Simulation summary

Task: estimate the SevenNet-0 (machine-learned potential) result for Ag₄CTe₆O (space group P-62m, #189).
Answer: volume of the conventional unit cell (12 atoms) 306.6 Å³

Q: What does PET-OMAD-S (machine-learned potential) give for R8 germanium?
A: The volume of the conventional unit cell (hexagonal axes) is 489.3 Å³ and the number of atoms in the cell is 24.